Simulation summary

compound	symmetry	functional	remark	result
monoclinic SrYScTe₄	P2/m, no. 10	r2SCAN + spin-orbit coupling	The undoped crystal's own electrons and holes change the coefficient by 10 μV/K or more up to 10¹⁸ per cm³ at 600 K and up to 10¹⁹ at 900 K, and the second set's often at heavier doping and lower temperature too. Those values hang on the gap, and on giving electrons and holes the same relaxation time. r2SCAN usually makes a gap too narrow. HSE06 gives these bands a gap of 0.73 eV	Seebeck coefficient α (undoped, direction of maximum σ, T = 300 K) 30 uV/K; Seebeck coefficient α (undoped, direction of maximum σ, T = 600 K) -19 uV/K; Seebeck coefficient α (undoped, direction of maximum σ, T = 900 K) -33 uV/K; undoped Seebeck coefficient along the second-best conducting direction at 300 K 325 uV/K; undoped Seebeck coefficient along the second-best conducting direction at 600 K 170 uV/K; undoped Seebeck coefficient along the second-best conducting direction at 900 K 110 uV/K
triclinic Ag₄Hg₃Sn₂Se₉	P1, no. 1	HSE06 + spin-orbit coupling	-	Seebeck coefficient α (undoped, direction of maximum σ, T = 600 K) -461 uV/K; Seebeck coefficient α (undoped, direction of maximum σ, T = 900 K) -471 uV/K; undoped Seebeck coefficient along the second-best conducting direction at 600 K -729 uV/K; undoped Seebeck coefficient along the second-best conducting direction at 900 K -377 uV/K; intrinsic thermopower along the third most conductive direction at 600 K -723 uV/K; intrinsic thermopower along the third most conductive direction at 900 K -511 uV/K
orthorhombic La₅B₄N₉	Pbcm, no. 57	r2SCAN + spin-orbit coupling	-	undoped a-axis Seebeck coefficient at 900 K -376 uV/K; undoped b-axis Seebeck coefficient at 900 K -770 uV/K; intrinsic Scc(900 K) -236 uV/K
monoclinic Cu₂ZnSnSe₃S	Cm, no. 8	r2SCAN + spin-orbit coupling	The undoped crystal's own electrons and holes change the coefficient by 10 μV/K or more up to 10¹⁹ per cm³ at 300 K, up to 10²⁰ at 600 K and up to 10²⁰ at 900 K, and the second set's often at heavier doping and lower temperature too. Those values, of which some even have their sign reversed, hang on the gap, and on giving electrons and holes the same relaxation time. r2SCAN usually makes a gap too narrow. HSE06 gives these bands a gap of 0.68 eV	intrinsic thermopower along the third most conductive direction at 300 K -88 uV/K; intrinsic thermopower along the third most conductive direction at 600 K -65 uV/K; intrinsic thermopower along the third most conductive direction at 900 K -47 uV/K
orthorhombic La₂ZrS₅	Pnma, no. 62	HSE06 + spin-orbit coupling	-	undoped a-axis Seebeck coefficient at 900 K -304 uV/K; undoped b-axis Seebeck coefficient at 900 K -74 uV/K; intrinsic Scc(900 K) 65 uV/K
Sc2Rh5GeB2	P4/mbm	HSE06 + spin-orbit coupling	-	Seebeck coefficient S of the undoped material at 300 K -11 uV/K; Seebeck coefficient S of the undoped material at 600 K -21 uV/K; Seebeck coefficient S of the undoped material at 900 K -28 uV/K
tetragonal CaCu₂Ge₂	I4/mmm, no. 139	r2SCAN + spin-orbit coupling	The undoped crystal's own electrons and holes change the coefficient by 10 μV/K or more up to 10²¹ per cm³ at 300 K, up to 10²¹ at 600 K and up to 10²¹ at 900 K, and the second set's often at heavier doping and lower temperature too. Those values hang on the overlap, and on giving electrons and holes the same relaxation time. r2SCAN can close a real gap	undoped a-axis Seebeck coefficient at 300 K 0 uV/K; undoped a-axis Seebeck coefficient at 600 K 0 uV/K; undoped a-axis Seebeck coefficient at 900 K 0 uV/K; intrinsic Scc(300 K) 4 uV/K; intrinsic Scc(600 K) 8 uV/K; intrinsic Scc(900 K) 11 uV/K
monoclinic La₄N₂S₃	C2/m, no. 12	r2SCAN + spin-orbit coupling	-	Seebeck coefficient S of the undoped material at 900 K -394 uV/K
InSe2	C2/m	r2SCAN + spin-orbit coupling	The undoped crystal's own electrons and holes change the coefficient by 10 μV/K or more up to 10¹⁸ per cm³ at 600 K and up to 10¹⁹ at 900 K, and the second set's often at heavier doping and lower temperature too. Those values, of which some even have their sign reversed, hang on the gap, and on giving electrons and holes the same relaxation time. r2SCAN usually makes a gap too narrow. HSE06 gives these bands a gap of 0.87 eV	Seebeck coefficient α (undoped, direction of maximum σ, T = 300 K) -82 uV/K; Seebeck coefficient α (undoped, direction of maximum σ, T = 600 K) 29 uV/K; Seebeck coefficient α (undoped, direction of maximum σ, T = 900 K) 72 uV/K; undoped Seebeck coefficient along the second-best conducting direction at 300 K -756 uV/K; undoped Seebeck coefficient along the second-best conducting direction at 600 K -445 uV/K; undoped Seebeck coefficient along the second-best conducting direction at 900 K -346 uV/K
hexagonal LuPt₂B	P6₂22, no. 180	r2SCAN + spin-orbit coupling	The undoped crystal's own electrons and holes change the coefficient by 10 μV/K or more up to 10²¹ per cm³ at 300 K, up to 10²¹ at 600 K and up to 10²¹ at 900 K, and the second set's often at heavier doping and lower temperature too. Those values, of which some even have their sign reversed, hang on the overlap, and on giving electrons and holes the same relaxation time. r2SCAN can close a real gap. HSE06 gives these bands no gap	undoped a-axis Seebeck coefficient at 300 K 38 uV/K; undoped a-axis Seebeck coefficient at 600 K 37 uV/K; undoped a-axis Seebeck coefficient at 900 K 16 uV/K; intrinsic Scc(300 K) -20 uV/K; intrinsic Scc(600 K) -32 uV/K; intrinsic Scc(900 K) -40 uV/K
cubic TaRhSn	F4̄3m, no. 216	HSE06 + spin-orbit coupling	-	Seebeck coefficient S of the undoped material at 900 K -360 uV/K
cubic Cu₂O	Pn3̄m, no. 224	HSE06 + spin-orbit coupling	-	Seebeck coefficient S of the undoped material at 900 K -514 uV/K
CuCoPtS4	Imma	r2SCAN + spin-orbit coupling	The undoped crystal's own electrons and holes change the coefficient by 10 μV/K or more up to 10¹⁹ per cm³ at 600 K and up to 10²⁰ at 900 K, and the second set's often at heavier doping and lower temperature too. Those values, of which some even have their sign reversed, hang on the gap, and on giving electrons and holes the same relaxation time. r2SCAN usually makes a gap too narrow. HSE06 gives these bands a gap of 1.16 eV	undoped a-axis Seebeck coefficient at 600 K -404 uV/K; undoped a-axis Seebeck coefficient at 900 K -302 uV/K; undoped b-axis Seebeck coefficient at 600 K -423 uV/K; undoped b-axis Seebeck coefficient at 900 K -300 uV/K; intrinsic Scc(600 K) -420 uV/K; intrinsic Scc(900 K) -299 uV/K
tetragonal ThGa₂	I4₁/amd, no. 141	r2SCAN + spin-orbit coupling	The undoped crystal's own electrons and holes change the coefficient by 10 μV/K or more up to 10²⁰ per cm³ at 300 K, up to 10²⁰ at 600 K and up to 10²¹ at 900 K, and the second set's often at heavier doping and lower temperature too. Those values hang on the overlap, and on giving electrons and holes the same relaxation time. r2SCAN can close a real gap. HSE06 gives these bands no gap	Seebeck coefficient S of the undoped material at 300 K -1 uV/K; Seebeck coefficient S of the undoped material at 600 K 6 uV/K; Seebeck coefficient S of the undoped material at 900 K 7 uV/K
orthorhombic In₂Te₂S	Imm2, no. 44	HSE06 + spin-orbit coupling	-	undoped a-axis Seebeck coefficient at 900 K -707 uV/K; undoped b-axis Seebeck coefficient at 900 K -413 uV/K; intrinsic Scc(900 K) -572 uV/K
SrGeSe2	Pmc21	r2SCAN + spin-orbit coupling	The undoped crystal's own electrons and holes change the coefficient by 10 μV/K or more up to 10¹⁸ per cm³ at 900 K, and the second set's often at heavier doping and lower temperature too. Those values hang on the gap, and on giving electrons and holes the same relaxation time. r2SCAN usually makes a gap too narrow. HSE06 gives these bands a gap of 1.07 eV	undoped a-axis Seebeck coefficient at 900 K -94 uV/K; undoped b-axis Seebeck coefficient at 600 K -468 uV/K; undoped b-axis Seebeck coefficient at 900 K -323 uV/K; intrinsic Scc(600 K) -273 uV/K; intrinsic Scc(900 K) -218 uV/K